Calculated properties

When ZnAlPS [Pmm2] is calculated with DFT (r2SCAN), the cell volume (Z = 1) is 79.92 Å³ and the volume per atom is 19.98 Å³.
We ran DFT-PBEsol on NbHf3N2 [No. 38] and found that its volume of the unit cell is 174.7 Å³ and its number of formula units Z is 2.
When SnIn2Te [No. 122] is calculated with HSEsol, the volume of the conventional unit cell (16 atoms) is 562.4 Å³.
We ran PET-OMAD-S (machine-learned potential) on IrBa [No. 194] and found that its conventional cell volume (4 atoms) is 116.6 Å³.
We ran DFT (r2SCAN) on Al2CuAgTe4 [No. 82] and found that its unit-cell volume is 464.2 Å³ and its number of formula units Z is 2.
We ran DFT (r2SCAN) on TaTiSbO6 [No. 2] and found that its cell volume is 221.0 Å³, its number of atoms in the cell is 18 and its volume per atom is 12.28 Å³.
We ran r²SCAN+rVV10 on C15H14N4O5 [P-1] and found that its cell volume V is 699.2 Å³, its number of atoms in the cell is 76 and its volume per atom is 9.200 Å³.
When Si7C7H [P-3m1] is calculated with r²SCAN+rVV10, the unit cell volume (Z = 2) is 307.8 Å³ and the volume per atom is 10.26 Å³.